First-principles data

ScAsTe [Pnma, no. 62]
functional: DFT-r2SCAN
Sc-site Vzz: -0.37 ×10²¹ V/m²
ηQ(Sc): 0.47
absolute value of the nuclear quadrupole coupling constant of scandium: 1.96 MHz
maximum scandium nuclear quadrupole resonance (NQR) frequency: 0.409 MHz
As-site Vzz: -24.6 ×10²¹ V/m²
ηQ(As): 0.31

BaAgIn2Sn [I4mm, no. 107]
functional: DFT-r2SCAN
In-site Vzz: -8.81 ×10²¹ V/m²
ηQ(In): 0.61
absolute value of the nuclear quadrupole coupling constant of indium: 165 MHz
maximum indium nuclear quadrupole resonance (NQR) frequency: 26.6 MHz
Sn-site Vzz: -3.75 ×10²¹ V/m²
ηQ(Sn): 0.00

SnNbMoO6 [P42nm]
functional: r²SCAN+U
Sn-site Vzz: -4.25 ×10²¹ V/m²
ηQ(Sn): 0.50
Nb-site Vzz: -4.50 ×10²¹ V/m²
ηQ(Nb): 0.95
absolute value of the nuclear quadrupole coupling constant of niobium: 34.8 MHz
maximum niobium nuclear quadrupole resonance (NQR) frequency: 5.36 MHz

CdCoPuO6 [P-31c, no. 163]
functional: r²SCAN+U
O-site Vzz: -7.38 ×10²¹ V/m²
ηQ(O): 0.40
absolute value of the nuclear quadrupole coupling constant of oxygen: 4.57 MHz
maximum oxygen nuclear quadrupole resonance (NQR) frequency: 1.33 MHz

FeGaF6 [R-3, no. 148]
functional: r²SCAN+U
Fe-site Vzz: -0.51 ×10²¹ V/m²
ηQ(Fe): 0.00
Ga-site Vzz: -0.37 ×10²¹ V/m²
ηQ(Ga): 0.02
absolute value of the nuclear quadrupole coupling constant of gallium: 1.54 MHz
maximum gallium nuclear quadrupole resonance (NQR) frequency: 0.771 MHz

Mg(H2PO4)2·4H2O [P-1, no. 2]
functional: r²SCAN+rVV10
Mg-site Vzz: 0.53 ×10²¹ V/m²
ηQ(Mg): 0.24
absolute value of the nuclear quadrupole coupling constant of magnesium: 2.55 MHz
maximum magnesium nuclear quadrupole resonance (NQR) frequency: 0.755 MHz

Y6Pt13Ga4 [Im-3m, no. 229]
functional: DFT-r2SCAN
Y-site Vzz: 3.53 ×10²¹ V/m²
ηQ(Y): 0.00
Ga-site Vzz: 13.2 ×10²¹ V/m²
ηQ(Ga): 0.00
absolute value of the nuclear quadrupole coupling constant of gallium: 54.8 MHz
maximum gallium nuclear quadrupole resonance (NQR) frequency: 27.4 MHz

Zn2NiIrO6 [P21/c]
functional: r²SCAN+U
Zn-site Vzz: -5.59 ×10²¹ V/m²
ηQ(Zn): 0.18
absolute value of the nuclear quadrupole coupling constant of zinc: 16.5 MHz
maximum zinc nuclear quadrupole resonance (NQR) frequency: 4.91 MHz
Ni-site Vzz: -4.34 ×10²¹ V/m²
ηQ(Ni): 0.12

FrLi2Bi [Pmmn, no. 59]
functional: r²SCAN+rVV10
Bi-site Vzz: 14.8 ×10²¹ V/m²
ηQ(Bi): 0.47
absolute value of the nuclear quadrupole coupling constant of bismuth: 151 MHz
maximum bismuth nuclear quadrupole resonance (NQR) frequency: 24.8 MHz

BaCaZn [I4mm]
functional: DFT-r2SCAN
Ba-site Vzz: -6.60 ×10²¹ V/m²
ηQ(Ba): 0.00
absolute value of the nuclear quadrupole coupling constant of barium: 37.6 MHz
maximum barium nuclear quadrupole resonance (NQR) frequency: 18.8 MHz

Cs2SnNb6Cl18 [R-3, no. 148]
functional: r²SCAN+rVV10
Nb-site Vzz: -8.32 ×10²¹ V/m²
ηQ(Nb): 0.01
absolute value of the nuclear quadrupole coupling constant of niobium: 64.4 MHz
maximum niobium nuclear quadrupole resonance (NQR) frequency: 10.7 MHz

BaTiS3 [P21/m]
functional: r²SCAN+rVV10
Ba-site Vzz: 7.86 ×10²¹ V/m²
ηQ(Ba): 0.27
absolute value of the nuclear quadrupole coupling constant of barium: 44.9 MHz
maximum barium nuclear quadrupole resonance (NQR) frequency: 22.7 MHz
Ti-site Vzz: 1.72 ×10²¹ V/m²
ηQ(Ti): 0.62

La2O2(CN2) [P-3m1, no. 164]
functional: DFT-r2SCAN
La-site Vzz: 8.28 ×10²¹ V/m²
ηQ(La): 0.00
absolute value of the nuclear quadrupole coupling constant of lanthanum: 41.2 MHz
maximum lanthanum nuclear quadrupole resonance (NQR) frequency: 8.83 MHz
C-site Vzz: -4.05 ×10²¹ V/m²
ηQ(C): 0.00

EuNi5P3 [Cmcm, no. 63]
functional: DFT-r2SCAN
Eu-site Vzz: 2.40 ×10²¹ V/m²
ηQ(Eu): 0.03
absolute value of the nuclear quadrupole coupling constant of europium: 52.3 MHz
maximum europium nuclear quadrupole resonance (NQR) frequency: 15.7 MHz

Sc2CuAgSn2 [P3m1]
functional: DFT-r2SCAN
Cu-site Vzz: -0.98 ×10²¹ V/m²
ηQ(Cu): 0.00
absolute value of the nuclear quadrupole coupling constant of copper: 5.23 MHz
maximum copper nuclear quadrupole resonance (NQR) frequency: 2.61 MHz
Ag-site Vzz: 1.43 ×10²¹ V/m²
ηQ(Ag): 0.00

Ti2MnPdSb2 [R3m, no. 160]
functional: DFT-r2SCAN
Mn-site Vzz: 0.28 ×10²¹ V/m²
ηQ(Mn): 0.00
absolute value of the nuclear quadrupole coupling constant of manganese: 2.25 MHz
maximum manganese nuclear quadrupole resonance (NQR) frequency: 0.676 MHz
Pd-site Vzz: -2.18 ×10²¹ V/m²
ηQ(Pd): 0.00